Calculated properties

Within DFT-PBEsol, cubic GeTe (Fm-3m) is found to have a cell volume of 205.2 Å³ and a number of atoms in the cell of 8.

Within DFT-r2SCAN, HgPrCsSe3 (No. 63) is found to have a cell volume of 808.8 Å³ and a number of atoms in the cell of 24.

Within DFT-PBE, Ni4AgCuIn2 (Pm) is found to have a cell volume of 114.4 Å³, a number of atoms in the cell of 8 and a volume per atom of 14.30 Å³.

Within DFT-r2SCAN, silver ditungstate (No. 2) is found to have a cell volume of 300.5 Å³ and a number of atoms in the cell of 22.

Within r2SCAN+rVV10, Tl3TaS4 (I-43m) is found to have a cell volume of 449.0 Å³ and a number of atoms in the cell of 16.

Within vdW-DF-C09, ZrHf2Y (No. 187) is found to have a cell volume (Z = 1) of 94.08 Å³.

In4PdRh3 (No. 229) was studied in r2SCAN+rVV10, where its cell volume equals 263.8 Å³ and its number of atoms in the cell equals 16.

Na3PoTe2 (No. 63) was studied in r2SCAN+rVV10, where its cell volume (Z = 4) equals 781.2 Å³ and its volume per atom equals 32.55 Å³.

Within DFT-PBEsol, SnGa2MgN4 (No. 25) is found to have a cell volume (8 atoms) of 101.2 Å³.

Within r2SCAN+U, lithium iron(III) pyrophosphate (No. 1) is found to have a cell volume of 252.6 Å³, a number of formula units Z of 2 and a volume per atom of 11.48 Å³.

Within PET-OMat-S (machine-learned potential), SrO (Pm-3m) is found to have a cell volume of 31.01 Å³ and a number of formula units Z of 1.

Within DFT-PBEsol, WV3Si2 (No. 42) is found to have a cell volume of 319.1 Å³ and a number of formula units Z of 4.

germanium disulfide (No. 141) was studied in DFT-PBEsol, where its cell volume equals 247.6 Å³ and its number of formula units Z equals 4.

lanthanum antimonide (No. 194) was studied in DFT-PBEsol, where its cell volume equals 166.6 Å³, its number of formula units Z equals 2 and its volume per atom equals 41.66 Å³.

AlGa2AsTe3 (No. 8) was studied in DFT-HSE06, where its cell volume (14 atoms) equals 404.7 Å³ and its volume per atom equals 28.91 Å³.

Zn3Cd2STe4 (No. 160) was studied in DFT-r2SCAN, where its cell volume (hexagonal axes) equals 877.5 Å³ and its number of formula units Z equals 3.

Within DFT-r2SCAN, GaRu2Sb (No. 225) is found to have a cell volume (Z = 4) of 241.3 Å³ and a volume per atom of 15.08 Å³.

LaRuGe (P4/nmm) was studied in HISS, where its cell volume equals 132.7 Å³ and its number of formula units Z equals 2.

In2AgF7 (No. 166) was studied in DFT-r2SCAN, where its cell volume (hexagonal axes, 30 atoms) equals 400.0 Å³ and its volume per atom equals 13.33 Å³.

InP (R-3m) was studied in DFT-PBE, where its cell volume (hexagonal axes, Z = 6) equals 318.1 Å³.

Within DFT-r2SCAN, C15 Ir2Th is found to have a cell volume of 452.2 Å³ and a number of formula units Z of 8.

IrSiSe (No. 14) was studied in DFT-r2SCAN, where its cell volume equals 208.2 Å³ and its number of atoms in the cell equals 12.

Nb2WCN2 (Amm2) was studied in PET-OMat-S (machine-learned potential), where its cell volume (Z = 2) equals 131.5 Å³.

In2CO (No. 156) was studied in SevenNet-l3i5 (machine-learned potential), where its cell volume (Z = 1) equals 67.28 Å³.